Calculated properties

Ir₇Ni (Fm3̄m, cubic), +1.5% strain applied along the [110] axis by PBEsol+DMFT -> Sommerfeld coefficient γ 38.768 mJ/(mol K²)
Ag4Co3IrTe8 (R-3m) by PBEsol+DMFT -> Sommerfeld coefficient γ 16.51 mJ/(mol K²)
CoHfNiTa (Amm2, orthorhombic) by PBEsol+DMFT -> Sommerfeld coefficient γ 5.456 mJ/(mol K²)
CFe₂LaZn₂ (P4/mmm, tetragonal) by PBEsol+DMFT -> Sommerfeld coefficient γ 21.954 mJ/(mol K²)
Al₂HfN₄V (R3m, rhombohedral) by PBEsol+DMFT -> Sommerfeld coefficient γ 6.272 mJ/(mol K²)
GeIrTi (P6̄m2, hexagonal) by PBEsol+DMFT -> Sommerfeld coefficient γ 5.433 mJ/(mol K²)
Li₂PdY₃ (P4/mmm, tetragonal) by PBEsol+DMFT -> Sommerfeld coefficient γ 13.464 mJ/(mol K²)
MoPt (P4/mmm, tetragonal), (101) slab, 4.5 Å thick by PBEsol+DMFT -> Sommerfeld coefficient γ 6.144 mJ/(mol K²)